Simulation summary

At the r²SCAN+U level, trigonal Ni₂PbTl₃F₉ (space group P-3m1) shows a distance to the convex hull of 27 meV/atom, a theoretical density of 7.69 g/cm^3 and a spin-orbit-corrected formation energy per atom of -2.133 eV atom⁻¹.
At the r2SCAN level, AlIn on an amorphous Al₂O₃ substrate (remark: a learned potential made the glass) shows a metal work function after separation from the dielectric of 4.05 eV and a work per unit area to separate the interface without relaxation of 1.05 J/m².
At the r²SCAN+rVV10 level, the (10-10) facet of trigonal Sn₄Pb₂S₃Se₃ (space group P-3m1) (t_film = 10.8 Å) shows a theoretical smallest valence-to-conduction band gap at the same k-point of 0.482 eV.
According to r²SCAN+rVV10 shifted to the HSE06 gap, orthorhombic BiSr₄SbO (space group Cmcm) has a theoretical onset energy in excess of the band gap Eg of 0.19 eV, a lowest photon energy with direct absorption coefficient α_dir ≥ 10 μm⁻¹ of 2.29 eV, an α_dir(589 nm) of 6.5 per μm and an ideal solar conversion efficiency of a 0.5 micron thick PV cell without phonon-assisted absorption of 25.3 %.
According to r²SCAN+rVV10, rhombohedral UI₂F (space group R3m) has an electric field gradient Vzz at F of -5.60 ×10²¹ V/m² and a ηQ(F) of 0.03.
According to r2SCAN, monoclinic Ga₅Zn₂Ti₅ (space group C2/m) has a mean Bader charge on titanium atoms of 1.11 e, a mean Bader charge on zinc atoms of -0.53 e and a mean Bader charge on gallium atoms of -0.89 e.
At the r2SCAN level, monoclinic VTiRbS₄ (space group Cm) shows a hole effective mass along the b axis of 0.72 mₑ, a hole mass 2° off the c-axis of 2.7 mₑ and a hole effective mass at 2 degrees from the direction perpendicular to the bc plane of 13 mₑ.
At the r²SCAN+rVV10 level, monoclinic PaKRb₂S₄ (space group P2/m) shows a mean energy of the filled protactinium 5f states measured from the valence band edge of -0.98 eV, a S 3p electron count per atom (filled states) of 4.8 and a mean energy of the filled sulfur 3p states measured from the valence band edge of -1.38 eV.
At the r2SCAN level, orthorhombic GaCo₂La₆ (space group Immm) shows a shortest La–Co bond length of 2.47 Å, a shortest Co–Ga bond length of 2.76 Å and a shortest La–Ga bond length of 3.11 Å.
According to r²SCAN+rVV10, monoclinic UNa₂K₂S₄ (space group C2/m) has a conduction-band effective mass 18° off the bc-plane normal of 2.8 mₑ, an electron effective mass along the b axis of 12 mₑ and an electron effective mass me* at 18° from c of 14 mₑ.
At the HSE06 level, BaZnO2 (space group Cmcm) shows a theoretical energy gap of 3.88 eV.
According to r2SCAN, Ti3Nb2Ir (space group Cmmm) has a shortest Ti–Ir bond length of 2.67 Å and a shortest Ti–Nb bond length of 2.69 Å.